Computed values

r2SCAN run on Cs2YbFe(CN)6 [Fm-3m, cubic], Fe-57 Moessbauer spectrometry finished: isomer shift against α-iron (Fe) = -0.20 mm/s, quadrupole splitting (Fe) = 0.00 mm/s